First-principles data

Calculations on manganese nickel nitride antiperovskite with DFT-r2SCAN yield a main component Vzz of the EFG tensor at Mn of -7.19 ×10²¹ V/m², a Mn quadrupolar asymmetry parameter ηQ of 0.19, an absolute value of the nuclear quadrupole coupling constant of manganese of 57.3 MHz, a position of the highest-frequency peak in the manganese NQR spectrum of 17.1 MHz, a main component Vzz of the EFG tensor at Ni of -0.89 ×10²¹ V/m² and a Ni quadrupolar asymmetry parameter ηQ of 0.00.
With BEEF-vdW, we obtain for güggenite (Cu2MgO3) a density of electronic states g(E) within roughly 0.4 eV on either side of the Fermi level of 0.362 states/eV per atom.
With MACE-MPA-0 (machine-learned potential), we obtain for ordered CdS0.75Te0.125Se0.125 in Pm (lattice parameters set to Hg8S6TeSe values) (remark: without LO-TO splitting) a highest Γ-point phonon frequency of 252 cm^-1.
Calculations on TaNbSi3C5 in P3m1 (at 1.5 GPa) with DFT-PBEsol yield a phonon resistivity ρph perpendicular to c at T = 300 K of 106.5 μΩ·cm, a phonon-induced electrical resistivity in the c direction at 300 K of 414.7 μΩ·cm, a λep of 0.949 and an electron mean free path λ (300 K) of 1.942 nm.
Calculations on p-type carriers in zircon-type cerium(IV) orthosilicate with r2SCAN + SOC yield a Seebeck coefficient at 300 K and a carrier concentration of 1e+18 cm⁻³ of 753 μV/K, a Seebeck coefficient at 300 K and a carrier concentration of 1e+19 cm⁻³ of 555 μV/K, a Seebeck coefficient at 300 K and a carrier concentration of 1e+20 cm⁻³ of 356 μV/K and a Seebeck coefficient at 300 K and a carrier concentration of 1e+21 cm⁻³ of 161 μV/K.
With r2SCAN+rVV10, we obtain for SnTiTe2 in R-3m a main component Vzz of the EFG tensor at Te of 3.89 ×10²¹ V/m² and a Te quadrupolar asymmetry parameter ηQ of 0.00.
With DFT-HSE06, we obtain for Na5H29I2O24 in P-1 a calculated direct gap Eg^dir of 3.89 eV, a calculated band gap with SOC of 3.89 eV and a calculated lowest direct energy gap with spin–orbit effects of 3.89 eV.
With r2SCAN+rVV10 with HSE06 band edges, we obtain for Fd-3m Si(100) on Fm-3m CaSe(100) a ΔEv (Si relative to CaSe) of 1.61 eV and a ΔEc (Si relative to CaSe) of -0.12 eV.
Calculations on Ir4PtAl5 in P4/mmm with rSCAN (remark: doubtful: it includes the strain energy of another functional's geometry) yield a ΔEf of -1.04 eV per atom.
With r2SCAN+rVV10 with HSE06 band edges, we obtain for Se on Cd's site in CdZnSe2 in I-42d an ε(+2/+1) − Ev of 0.06 eV, an Ec − ε(+2/+1) of 1.84 eV, an ε(+1/0) − Ev of 0.48 eV, a donor ionization energy (+1/0) of 1.42 eV, an acceptor ionization energy (0/-1) of 1.65 eV and an Ec − ε(0/-1) of 0.25 eV.
Calculations on C2H6N4Se2 in P2_1/c with r2SCAN+rVV10 yield a calculated lowest direct bandgap of 1.504 eV.
With r2SCAN+U, we obtain for Cu3LaSr2O6 in P4/mmm a ΔEf of -2.15 eV per atom.
With rVV10, we obtain for NbMoSSe3 in P3m1 a ΔEf of -0.76 eV per atom.
With rigid-ion Morse (force field), we obtain for rhombohedral barium metatitanate ((11-20) in-plane biaxial strain of +0.8%) (remark: doubtful) a ΔE vs. the undeformed cell of 1.735 meV/atom and a ⟨σ∥⟩ (tension positive) of 2.686 GPa.
Calculations on Al2Te5 in I4/m with HSE06 + SOC yield a thermoelectric power of the undoped crystal parallel to the a axis at 900 K of 146 μV/K and a thermopower S (undoped, c direction, 900 K) of -458 μV/K.
Calculations on SnCa2Se4 in Pnma with r2SCAN+rVV10 yield an energy above the hull (EAH) of 37 meV/atom, an E_coh of 4.16 eV per atom, a crystallographic density Dx of 4.07 g/cm^3 and a ΔEf with SOC of -1.486 eV per atom.